When RhPt$_{2}$Ge$_{4}$ in #12 is calculated with r2SCAN, the density of states at the Fermi level with spin-orbit coupling is 0.22 per eV per atom.
We ran r2SCAN+rVV10 on Ag2CuAuO4 in Immm and found that its density of states at the Fermi level with spin-orbit coupling is 0.09 per eV per atom.
When Ag$_{9}$Au$_{4}$Zn$_{11}$ in #65 is calculated with r2SCAN, the density of states at the Fermi level with spin-orbit coupling is 0.23 per eV per atom.
We ran r2SCAN on RhAu$_{3}$Zn$_{6}$ in #11 and found that its density of states at the Fermi level with spin-orbit coupling is 0.26 per eV per atom.